Computed values

| Compound | Symmetry | Method | Sommerfeld coefficient γ [mJ/(mol K²)] |
|---|---|---|---|
| Ir-Rh compound IrRh | R-3m | PBEsol+DMFT | 6.168 |